Calculated properties

Calculations on Zr6GeSi [Amm2] with DFT (r2SCAN) (remark: the magnetic order is undecided) yield a total magnetic moment per formula unit of 0.76 μB. With r2SCANh, we obtain for Ni5ZrO10B2 [Pnma] a total magnetic moment per formula unit of 0.00 μB. With r2SCAN+rVV10, we obtain for K2HCl [P4/mmm] a total magnetic moment per formula unit of 0.00 μB. Calculations on FeTl2NaO6 [P21/c] with r2SCAN+U yield a total magnetic moment per formula unit of 0.00 μB. Calculations on GaCo4Fe [P3m1] with DFT (r2SCAN) yield a total magnetic moment per formula unit of 9.83 μB. With r2SCANh, we obtain for Bi15YO24 [P1] a total magnetic moment per formula unit of 0.00 μB. With DFT (r2SCAN), we obtain for Cu2Ac2BaO6 [I4/mmm] a total magnetic moment per formula unit of 0.00 μB. With DFT (r2SCAN), we obtain for Bi18Ag17CrCs36 [P-1] (remark: the magnetic order is undecided) a total magnetic moment per formula unit of 5.00 μB. With TASK, we obtain for Pt2Ni3Co [P3m1] (remark: another spin order may be lower) a total magnetic moment per formula unit of 4.78 μB. With DFT (PBE), we obtain for K2ReI6 (dipotassium hexaiodorhenate) [P21/c] a total magnetic moment per formula unit of 0.00 μB. With DFT (r2SCAN), we obtain for YInN2 [Pna21] a total magnetic moment per formula unit of 0.00 μB. Calculations on GaInSe [P-3m1] with r2SCAN+rVV10 yield a total magnetic moment per formula unit of 0.00 μB. With hybrid DFT (HSE06), we obtain for HfNa2TeO6 [R-3] a total magnetic moment per formula unit of 0.00 μB. With DFT (PBE), we obtain for KB2H7 [Pmn21] a total magnetic moment per formula unit of 0.00 μB. Calculations on Pt6Co5Mo [Immm] with MS-B86bl (remark: another spin order may be lower) yield a total magnetic moment per formula unit of 9.99 μB. Calculations on ScC2O4Br3 [C2/m] with DFT (r2SCAN) yield a total magnetic moment per formula unit of 0.00 μB. Calculations on AlLaS3 [Pnma] with DFT (PBE) yield a total magnetic moment per formula unit of 0.00 μB. Calculations on MgYSi4N7 [P63] with DFT (PBEsol) yield a total magnetic moment per formula unit of 0.00 μB. Calculations on Gd3KO2NI3 [Fmmm] with HSEsol yield a total magnetic moment per formula unit of 0.00 μB. With DFT (r2SCAN), we obtain for CuPd2La3 [P21/m] a total magnetic moment per formula unit of 0.27 μB. With r2SCAN+rVV10, we obtain for Sr2ZnAsP [Pmmn] a total magnetic moment per formula unit of 0.00 μB. With r2SCAN+rVV10, we obtain for BiHoS3 [R3c] (remark: 4f moments left out) a total magnetic moment per formula unit of 0.00 μB. With r2SCAN+U, we obtain for UHgTl2I6 [P1] a total magnetic moment per formula unit of 2.0 μB. Calculations on Ta2Cu3Tl3S8 [C2] with r2SCAN+rVV10 yield a total magnetic moment per formula unit of 0.00 μB.